Computed values

trigonal Se (P3121), +4.5% uniaxial strain along [11-20], other dimensions held by r²SCAN+D3(BJ) -> electron effective mass 0.25 m_e
Pr₂Fe₂O₃Se₂ (I4/mmm) by r²SCAN -> distance to the next valence band of its spin 0.17 eV
zinc zirconium niobium oxide (ZnZrNb₂O₈) (P2), Zr vacancy, in the growth regime where the defect forms most readily by r²SCAN with HSE06 band edges (remark: further charges may be stable) -> formation energy with Fermi level at valence band top (charge +2) 4.29 eV, formation energy with Fermi level at valence band top (charge +1) 5.24 eV, formation energy with Fermi level at valence band top (charge 0) 6.19 eV, formation energy with Fermi level at valence band top (charge -1) 8.21 eV, formation energy with Fermi level at valence band top (charge -2) 10.16 eV, formation energy with Fermi level at valence band top (charge -4) 13.09 eV
magnesium cadmium tin oxide (MgCdSn₄O₆) (Pm) by GAM (remark: doubtful: it includes the strain energy of another functional's geometry) -> formation energy -1.20 eV/atom
LiPb₂B₅O₁₀ (P2₁/m) by r²SCAN -> elastic constant (C46) 5.7 GPa
intermetallic TiCu₄Zn₈ (I4/mmm) by r²SCAN -> formation energy -0.12 eV/atom
cubic CaS(100)/hexagonal BN(0001) stack by r²SCAN+rVV10 -> work of separation 0.322 J/m², shortest distance across 3.44 Å, interface dipole 0.337 eV
cadmium zinc selenide (CdZnSe₂) (P4̄m2), biaxially strained by +2% in the (001) plane, cell otherwise fixed by PBEsol -> energy relative to the unstrained cell 6.562 meV/atom, mean in-plane stress, positive in tension 2.262 GPa
zinc nickel fluoride (Zn₂NiF₆) (C2/m) by r²SCAN+U -> quadrupole coupling size (Ni) 32.7 MHz, highest NQR line (Ni) 16.4 MHz
intermetallic ThCu₅Sn (Pnma), (110) slab by r²SCAN+rVV10 -> surface energy 1.66 J/m2
InAlPSb (Pmc2₁) by r²SCAN (remark: doubtful) -> electron effective mass 0.28 m_e
InGa3Al2Sb6 (C222) by PBEsol -> hole mass (harmonic mean over directions) 0.071 m_e, shear modulus (Hill average) 28.42 GPa, Young's modulus (Hill average) 71.87 GPa, Poisson's ratio (Hill average) 0.264, Vickers hardness (empirical estimate) 4.291 GPa
K₃(SeO₄)F (I4/mcm), interstitial H by r²SCAN with HSE06 band edges -> transition level above valence band (+1/-1) 3.75 eV, transition level below conduction band (+1/-1) 2.46 eV
strontium calcium bismuth fluoride (Sr₂Ca₄Bi₃F₂) (I4/mmm) by r²SCAN+rVV10 -> states at the Fermi level per eV per atom of its element (Sr 4d) 0.95, states at the Fermi level per eV per atom of its element (Ca 3d) 0.68, states at the Fermi level per eV per atom of its element (Bi 6s) 0.006, states at the Fermi level per eV per atom of its element (Bi 6p) 0.044, states at the Fermi level per eV per atom of its element (F 2p) 0.029
calcium molybdenum oxide (CaMoO₃) (P2₁/c) by r²SCAN -> Neel temperature 323 K, mean field temperature 399 K, Curie Weiss temperature -183 K, magnon bandwidth 164 meV, fastest magnon speed 46 km/s
zirconium chromium nickel carbide (Zr₂Cr₄Ni₃C₃) (C2/c) by r²SCAN -> plasma frequency 1.74 eV, rms Fermi velocity 1.53 ×10⁵ m/s, resistivity times mean free path 26.6 ×10⁻¹⁶ Ω m², lowest plasma frequency 1.16 eV, highest plasma frequency 2.00 eV, resistivity times mean free path along best axis 19.9 ×10⁻¹⁶ Ω m²